Computed values

According to DFT-r2SCAN, ZrTi3N4 (#65) has a conventional cell volume of 162.7 Å³ and a number of atoms in the cell of 16.
According to DFT-r2SCAN, CrCo5Cu2 (#139) (remark: doubtful) has a conventional cell volume of 179.6 Å³, a number of atoms in the cell of 16 and a volume per atom of 11.23 Å³.
According to DFT-PBEsol, NbAu2 (#139) has a conventional cell volume (6 atoms) of 101.7 Å³ and a volume per atom of 16.94 Å³.
At the PET-MAD-S 1.6 (machine-learned potential) level, BeHgS2 (Pmn21) shows a conventional cell volume (8 atoms) of 154.0 Å³.
According to r2SCAN+rVV10, LiIO2F2 (#4) has a conventional cell volume of 162.0 Å³ and a number of formula units Z of 2.
At the r2SCANh level, Ag16Si7CS24 (#1) shows a conventional cell volume of 1017 Å³ and a number of atoms in the cell of 48.
According to DFT-PBEsol, SrAg2Zn (#166) has a conventional cell volume (hexagonal axes, 12 atoms) of 281.5 Å³.
According to DFT (LDA), ZnPb3Se4 (Pm-3m) has a conventional cell volume of 200.4 Å³ and a number of atoms in the cell of 8.
According to DFT (LDA), heazlewoodite (Ni3S2) has a conventional cell volume (hexagonal axes, Z = 3) of 186.0 Å³.
According to DFT-r2SCAN, monoclinic AlNbO4 (#12) has a conventional cell volume of 281.8 Å³ and a number of atoms in the cell of 24.
According to r2SCAN+D3(BJ), AsS (#12) (remark: doubtful: it relaxed to a cell whose proportions differ from the given one's by over 8%) has a conventional cell volume of 194.2 Å³ and a number of atoms in the cell of 8.
At the DFT-r2SCAN level, BaSrC4 (P-1) shows a conventional cell volume (12 atoms) of 255.1 Å³ and a volume per atom of 21.26 Å³.
At the DFT-r2SCAN level, Si7P6S2 (#10) shows a conventional cell volume of 764.7 Å³ and a number of formula units Z of 2.
According to r2SCAN+rVV10, NaAg2SbCl8 (#2) has a conventional cell volume of 299.4 Å³ and a number of formula units Z of 1.
According to DFT-PBE, TaNb5N6 (#187) has a conventional cell volume (12 atoms) of 128.7 Å³.
According to DFT-r2SCAN, Ti2LiAl3 (Cmmm) has a conventional cell volume (12 atoms) of 189.9 Å³.